DFT results

PuRh₃ in Pm3̄m by HSE12s => unit cell volume 62.98 Å³, number of atoms in the cell 4
Cs2BeSn4 in F-43m by r2SCAN => unit cell volume (28 atoms) 978.3 Å³
HK in Fm3̄m by PBE => unit cell volume (Z = 4) 184.1 Å³
ordered Lu₂Si₀.₅Ge₁.₅O₇ in R3̄m by r2SCAN+D3(BJ) => unit cell volume (hexagonal axes, 66 atoms) 687.6 Å³
AgAlCs₂F₆ in Fm3̄m by r2SCAN => unit cell volume (40 atoms) 656.8 Å³
O₄TaV in I4₁md by PBE => unit cell volume 268.8 Å³, number of formula units Z 4
Al₂GaLi₃O₆ in P4₃2₁2 by r2SCAN => unit cell volume 510.7 Å³, number of formula units Z 4
AsGaNa in C2/m by PET-MAD-S 1.6 (machine-learned potential) => unit cell volume 262.5 Å³, number of atoms in the cell 12, volume per atom 21.87 Å³
HfO₄Si in F4̄3m by MS2 => unit cell volume 558.5 Å³, number of formula units Z 4
Li₃NbSe₃Te in R3m by WC => unit cell volume (hexagonal axes, 24 atoms) 761.6 Å³
Sr3Cd4La in P4/mmm by r2SCAN => unit cell volume 257.7 Å³, number of atoms in the cell 8
CuAlTe2 in P-4m2 by r2SCAN+rVV10 => unit cell volume (Z = 1) 108.0 Å³
LuPPt in Amm2 by HSE12s => unit cell volume 109.2 Å³, number of atoms in the cell 6
BaO₃Se in R3m by r2SCAN => unit cell volume (hexagonal axes) 251.5 Å³, number of formula units Z 3, volume per atom 16.77 Å³
rock-salt NbC in Fm-3m by PBE => unit cell volume 90.06 Å³, number of atoms in the cell 8, volume per atom 11.26 Å³
Al₂TaTi in I4/mmm by PET-OMAD-S (machine-learned potential) => unit cell volume (8 atoms) 127.7 Å³
AgLaSn in P6₃/mmc by PBEsol => unit cell volume 155.4 Å³, number of formula units Z 2
NaCaTmS3 in Imm2 by r2SCAN+rVV10 => unit cell volume 260.4 Å³, number of atoms in the cell 12
C₇Ge in P4̄3m by GFN1-xTB (tight binding) => unit cell volume 57.07 Å³, number of atoms in the cell 8
SrAu11Ga in C2/m by r2SCAN => unit cell volume 498.4 Å³, number of atoms in the cell 26
C₂SiTi in P3m1 by PET-MAD-S 1.6 (machine-learned potential) => unit cell volume 46.84 Å³, number of formula units Z 1, volume per atom 11.71 Å³
Ge₂Pt₂Y in P4/nmm by PBEsol => unit cell volume 181.3 Å³, number of atoms in the cell 10, volume per atom 18.13 Å³
NaLiNb2O6 in R3 by MACE-MPA-0+D3(BJ) (machine-learned potential) => unit cell volume (hexagonal axes) 348.2 Å³, number of atoms in the cell 30
AgCuAl6 in Fm-3m by SCAN => unit cell volume (32 atoms) 494.9 Å³, volume per atom 15.46 Å³
Co₂Si₂TiV in Pmn2₁ by PBE => unit cell volume (Z = 2) 150.2 Å³
Ca₃CdNi₈ in R3̄m by r2SCAN => unit cell volume (hexagonal axes) 547.9 Å³, number of atoms in the cell 36
LiO₂Tl in Fd3̄m by r2SCAN => unit cell volume 775.0 Å³, number of formula units Z 16
CoGe₂MnY in F222 by PET-OMat-S (machine-learned potential) => unit cell volume (20 atoms) 331.7 Å³, volume per atom 16.58 Å³
anatase-type O₂Sn by optB88-vdW => unit cell volume 173.6 Å³, number of atoms in the cell 12
BiInO₃ in Cm by r2SCAN => unit cell volume 162.0 Å³, number of formula units Z 2
LaNO4 in I41/amd by SevenNet-l3i5 (machine-learned potential) => unit cell volume (Z = 4) 301.2 Å³
Al₃As₅GaIn in Pm by r2SCAN => unit cell volume 477.2 Å³, number of formula units Z 2